Compound & Space group & System & Method & Remark & Result \\
\hline
NaGaO2 & R-3m & +3% biaxial strain in the (0001) plane & r²SCAN & - & lowest zone-center optical phonon frequency (negative if imaginary) 167.2 cm^-1; ε$_{∞}$ (isotropic average) 3.412; static refractive index n(0) averaged over directions 1.847; birefringence (n$_{e}$ − n$_{o}$) -0.213 \\
P6$_{3}$mc ZnO(11$\bar{2}$0) on a F$\bar{4}$3m GaP(100) substrate & - & - & r²SCAN+rVV10 & this method missed its lab check & electron barrier from the substrate into the film -1.36 eV \\
AsPO4 & Pnma & - & r²SCAN+rVV10 & - & calculated band gap 5.43 eV \\
2H-CuFeO2 & P63/mmc & - & HSE & - & ion-clamped dielectric constant 6.19; index of refraction (n) 2.49; optical anisotropy Δn 0.203; normal-incidence reflectance below the band gap 0.182; electronic polarisability 6.91 Å³ per formula unit \\
AlIn$_{5}$P$_{4}$Sb$_{2}$ & P3m1 & -0.75% axial strain in the [1$\bar{1}$00] direction & HSE & - & calculated band gap 0.00 eV \\
Th2Pd2In & P4/mbm & (110) surface, ending in half a plane of In over Th & r²SCAN & - & outward relaxation of surface In atoms relative to the slab center -0.13 angstrom \\
Li2UMoO6 & P1 & - & r²SCAN+U shifted to the HSE06 gap & - & refractive index at 589 nm in a direction 50° from the a axis 2.85; 589 nm refractive index for polarization 18° off the c-axis 3.09; real part of the refractive index at 589 nm with the electric field 20° off the b axis 3.53 \\
tungsten molybdenum chromium carbide W$_{2}$Mo$_{2}$CrC$_{5}$ & Amm2 & (001)-plane biaxial strain: -4.5%, cell clamped out of plane & LDA & - & electronic density of states near the Fermi level (within about 0.2 eV) 0.197 states/eV per atom \\